{"compound": "Co2CaSi3", "space_group": "Cmcm, No. 63", "method": "DFT (r2SCAN)", "cell volume V [Å³]": 340.3, "number of atoms in the cell": 24, "volume per atom [Å³]": 14.18}
{"compound": "In3MgSr2", "space_group": "Cm, No. 8", "method": "MACE-MPA-0 (machine-learned potential)", "cell volume V [Å³]": 363.8, "number of formula units Z": 2}
{"compound": "NbTi7N8", "space_group": "C2/m, No. 12", "method": "rSCAN", "unit cell volume (Z = 2) [Å³]": 308.5}
{"compound": "zirconium oxysulfide (ZrOS)", "space_group": "P3m1, No. 156", "method": "r2SCAN+D4", "cell volume V (Z = 1) [Å³]": 51.57}
{"compound": "Cs3Ag2Cl2Br3", "space_group": "I4/mmm", "method": "r2SCAN+D4", "cell volume (20 atoms) [Å³]": 737.3}
{"compound": "TaSiN2", "space_group": "P3m1, No. 156", "method": "MACE-MPA-0 (machine-learned potential)", "unit cell volume [Å³]": 44.83, "number of atoms in the cell": 4, "volume per atom [Å³]": 11.21}
{"compound": "In2Zn3", "space_group": "R-3m, No. 166", "method": "PET-OMAD-S (machine-learned potential)", "volume of the conventional unit cell (hexagonal axes, 15 atoms) [Å³]": 299.3}
{"compound": "Ag4Na2S3", "space_group": "C2/m, No. 12", "method": "DFT (PBEsol)", "cell volume V (36 atoms) [Å³]": 705.9}
{"compound": "TaNO", "space_group": "I41md", "method": "rev-vdW-DF2", "unit-cell volume (12 atoms) [Å³]": 158.6, "volume per atom [Å³]": 13.22}
{"compound": "ScDyO2Se", "space_group": "P2_1/m, No. 11", "method": "DFT (r2SCAN)", "conventional cell volume [Å³]": 171.2, "number of formula units Z": 2}
{"compound": "Rh3Li", "space_group": "Imm2, No. 44", "method": "DFT (r2SCAN)", "volume of the unit cell [Å³]": 105.8, "number of formula units Z": 2}
{"compound": "TiW5N6", "space_group": "P-6m2, No. 187", "method": "DFT (r2SCAN)", "volume of the conventional unit cell [Å³]": 121.0, "number of atoms in the cell": 12}
{"compound": "ZrGaSe", "space_group": "I4/mmm, No. 139", "method": "DFT (r2SCAN)", "unit cell volume (Z = 4) [Å³]": 230.8, "volume per atom [Å³]": 19.23}
{"compound": "In2AuSbTe2", "space_group": "I-4m2, No. 119", "method": "LAK", "cell volume V (Z = 2) [Å³]": 433.6, "volume per atom [Å³]": 36.14}
{"compound": "HfBaO2F2", "space_group": "R3m, No. 160", "method": "SevenNet-l3i5 (machine-learned potential)", "volume of the conventional unit cell (hexagonal axes, 18 atoms) [Å³]": 268.7}
{"compound": "Mn3Nb2Sc", "space_group": "P4/mmm, No. 123", "method": "DFT (PBEsol)", "volume of the conventional unit cell (Z = 1) [Å³]": 85.82}
{"compound": "TlInN2", "space_group": "P3m1", "method": "DFT (PBE)", "cell volume [Å³]": 141.0, "number of formula units Z": 2}
{"compound": "SnSi2Ge3", "space_group": "Imm2, No. 44", "method": "DFT (r2SCAN)", "unit-cell volume [Å³]": 282.0, "number of atoms in the cell": 12}
{"compound": "ReTe2Cl12", "space_group": "P-1, No. 2", "method": "r2SCAN+rVV10", "unit-cell volume (Z = 1) [Å³]": 404.1}
{"compound": "Ni3Co3Cu2", "space_group": "R-3m, No. 166", "method": "EAM (force field)", "volume of the unit cell (hexagonal axes) [Å³]": 274.3, "number of formula units Z": 3, "volume per atom [Å³]": 11.43}
{"compound": "IrGe", "space_group": "Pnma, No. 62", "method": "DFT (PBE)", "volume of the unit cell [Å³]": 128.5, "number of atoms in the cell": 8, "volume per atom [Å³]": 16.06}
{"compound": "AlGa4Sb3As2", "space_group": "Imm2, No. 44", "method": "MACE-MPA-0 (machine-learned potential)", "cell volume V [Å³]": 546.8, "number of atoms in the cell": 20}
{"compound": "HfSnSi2O8", "space_group": "I-4", "method": "DFT (PBEsol)", "unit cell volume (24 atoms) [Å³]": 234.0}
{"compound": "VMo2HfO8", "space_group": "P-4m2, No. 115", "method": "PET-OMat-S (machine-learned potential)", "remark": "doubtful: it relaxed to a cell whose proportions differ from the given one's by over 8%", "unit cell volume (12 atoms) [Å³]": 157.6}
{"compound": "ZnPdPtSc", "space_group": "I-4m2, No. 119", "method": "BEEF-vdW", "unit cell volume [Å³]": 130.5, "number of formula units Z": 2}
{"compound": "MnRu5Ga4", "space_group": "P4/mmm", "method": "DFT (r2SCAN)", "conventional cell volume [Å³]": 134.4, "number of formula units Z": 1}
{"compound": "CoMnP", "space_group": "P-62m, No. 189", "method": "PET-OMat-S (machine-learned potential)", "unit-cell volume (9 atoms) [Å³]": 101.8}
{"compound": "RuCu2Ac3O9", "space_group": "C2/m, No. 12", "method": "DFT (r2SCAN)", "conventional cell volume (30 atoms) [Å³]": 381.6, "volume per atom [Å³]": 12.72}
{"compound": "CsCl-type SiRu", "method": "DFT (PBE)", "volume of the conventional unit cell [Å³]": 25.32, "number of atoms in the cell": 2}
{"compound": "Al3Hf3C5", "space_group": "P6_3/mmc, No. 194", "method": "DFT (r2SCAN)", "unit cell volume (22 atoms) [Å³]": 261.1, "volume per atom [Å³]": 11.87}
{"compound": "rock salt lead telluride", "method": "DFT-LDA", "unit cell volume [Å³]": 256.3, "number of formula units Z": 4, "volume per atom [Å³]": 32.04}
{"compound": "PrSrLiTeO6", "space_group": "Cm, No. 8", "method": "DFT (r2SCAN)", "unit cell volume (20 atoms) [Å³]": 247.0}